With r2SCAN+rVV10, we obtain for SbS2 (2L) a normal stiffness of 53.5 GPa/nm, a shear stiffness of 12.3 GPa/nm and a gap between the layers' outermost nuclei of 2.121 Å. With r2SCAN+rVV10, we obtain for Sb2S2O (2L) (remark: this method failed a lab check: normal stiffness) a normal stiffness of 77.3 GPa/nm.